compound, symmetry, system, theory, result
tetragonal InZn3Ag4Ca2, P-4m2, -, DFT (r2SCAN), distance to the convex hull 68 meV atom⁻¹; cohesive energy 2.46 eV atom⁻¹; DOS at the Fermi level 0.43 per eV per atom; unenhanced Sommerfeld coefficient γ 10.1 mJ/(mol K²); mass per unit volume 6.50 g/cm3
Al4P2AsSb, I-4, -, DFT (PBEsol), lowest zone-center optical phonon frequency (negative if imaginary) 90.23 cm⁻¹; average linear CTE at 300 K 3.064 ppm/°C; mean Gruneisen parameter ⟨γ⟩ (300 K) 0.432; constant-pressure heat capacity at 300 K 173.12 J/(mol K); standard entropy at 298.15 K 206.88 J/(mol K)
WPd3Cu2, P4/mmm, -, DFT (r2SCAN), distance to the convex hull 45 meV atom⁻¹; cohesive energy 4.73 eV atom⁻¹; DOS at the Fermi level 0.57 per eV per atom; unenhanced Sommerfeld coefficient γ 7.98 mJ/(mol K²); mass per unit volume 12.6 g/cm3; ΔHf (incl. SOC) -0.052 eV atom⁻¹
orthorhombic AlZnTi, Immm, -, PBEsol+DMFT, Sommerfeld coefficient γ 3.237 mJ/(mol K²)
"Cu6Sn5:Pt,Ga (2 Pt_Cu per 12 Cu sites, 5 Ga_Sn per 10 Sn sites)", -, -, DFT (r2SCAN), relative volume of formation -4.59 %; formation energy -0.173 eV/atom; energy relative to competing phases 0.052 eV/atom
trigonal Mn6CN2, P-31m, at 5 GPa, PBEsol+DMFT, Sommerfeld coefficient γ 118.17 mJ/(mol K²)
cubic InPd6NaO8, Pm-3, -, DFT (r2SCAN), distance to the convex hull 17 meV atom⁻¹; cohesive energy 4.08 eV atom⁻¹; DOS at the Fermi level 0.15 per eV per atom; unenhanced Sommerfeld coefficient γ 5.8 mJ/(mol K²); mass per unit volume 7.94 g/cm3
monoclinic PdNb2S6, C2/m, -, r2SCAN+rVV10, distance to the convex hull 0.0 meV atom⁻¹; cohesive energy 5.02 eV atom⁻¹; DOS at the Fermi level 0.14 per eV per atom; unenhanced Sommerfeld coefficient γ 3.06 mJ/(mol K²); mass per unit volume 4.60 g/cm3